{"formula": "ordered Ti4Mo0.5W0.5Ni3", "sg": "I4/mmm, #139", "xc": "PBEsol", "N(E) within ~0.4 eV of EF [states/eV per atom]": 1.184}
{"formula": "Nb1 Se1 Si1", "sg": "P4/nmm, #129", "xc": "optB88-vdW", "N(E) within ~0.4 eV of EF [states/eV per atom]": 0.449}
{"formula": "Zr2PdPtCu2In2", "sg": "P-4m2", "case": "1 + 1 superlattice", "xc": "PBEsol", "N(E) within ~0.4 eV of EF [states/eV per atom]": 0.427}
{"formula": "Ti5VAg8 intermetallic", "sg": "Cmmm, #65", "case": "+2.4% biaxial strain in the (001) plane, other dimensions held", "xc": "PBEsol", "remark": "not the ground state", "N(E) within ~0.4 eV of EF [states/eV per atom]": 0.770, "spin polarization P close to the Fermi level [%]": 14.82, "maximum site-projected spin moment [Bohr magnetons]": 2.127, "strain energy [meV atom⁻¹]": 17.19, "average in-plane stress (σxx + σyy)/2 (tensile > 0) [GPa]": 6.524}
{"formula": "Ba2Au5Ag5", "sg": "Pmmm", "xc": "HISS", "N(E) within ~0.4 eV of EF [states/eV per atom]": 0.330}
{"formula": "iron platinum", "sg": "Pmma, #51", "xc": "r2SCAN", "N(E) within ~0.4 eV of EF [states/eV per atom]": 0.709, "maximum site-projected spin moment [Bohr magnetons]": 3.254, "measured": "FePt (CuAuI type, P4/mmm): ordered moment = 2.8 μB (for Fe, 300 K, atomically ordered)"}
{"formula": "Hf2NbSe6", "sg": "R-3", "xc": "HSE06+D3(BJ)", "N(E) within ~0.4 eV of EF [states/eV per atom]": 0.341}
{"formula": "S1 Se7 Sn3 Ta1", "sg": "Pm, #6", "xc": "HSE06+D3(BJ)", "N(E) within ~0.4 eV of EF [states/eV per atom]": 0.133}
{"formula": "CrPd9Au2 intermetallic", "sg": "P4/mmm, #123", "case": "In on the Au site, 1 in 4", "xc": "PBEsol", "remark": "not the ground state; doubtful", "N(E) within ~0.4 eV of EF [states/eV per atom]": 1.152, "cell spin magnetic moment [Bohr magnetons]": 5.652}
{"formula": "calcium scandium platinum phosphide Ca2ScPt7P3", "sg": "I-4m2, #119", "case": "neutral Pt monovacancy (site 2 of 4), 26-atom cell", "xc": "r2SCAN", "N(E) within ~0.4 eV of EF [states/eV per atom]": 0.330}
{"formula": "Co4Cu intermetallic", "sg": "I4/mmm, #139", "case": "neutral Co monovacancy (next to 12 Co), 25-atom cell", "xc": "r2SCAN", "N(E) within ~0.4 eV of EF [states/eV per atom]": 0.793, "spin polarization P close to the Fermi level [%]": -66.54, "cell spin magnetic moment [Bohr magnetons]": 35.11, "maximum site-projected spin moment [Bohr magnetons]": 1.987}
{"formula": "cupric oxide", "sg": "P4_2/mmc, #131", "xc": "HSE06", "N(E) within ~0.4 eV of EF [states/eV per atom]": 0.382}
{"formula": "zirconium telluride Zr5Te6", "sg": "P-3m1, #164", "xc": "HISS", "N(E) within ~0.4 eV of EF [states/eV per atom]": 0.397}
{"formula": "ZrNb3Se8", "sg": "R-3m", "case": "-2.4% biaxial strain in the (0001) plane", "xc": "rev-vdW-DF2", "N(E) within ~0.4 eV of EF [states/eV per atom]": 0.515, "strain energy [meV atom⁻¹]": 12.77, "average in-plane stress (σxx + σyy)/2 (tensile > 0) [GPa]": -3.731}
{"formula": "hafnium tantalum germanide HfTaGe", "sg": "P4/nmm, #129", "xc": "r2SCAN", "N(E) within ~0.4 eV of EF [states/eV per atom]": 0.361}
{"formula": "ordered Sr0.5Ca0.5Ni4Sn2", "sg": "I422, #97", "xc": "MS-B86bl", "N(E) within ~0.4 eV of EF [states/eV per atom]": 0.720}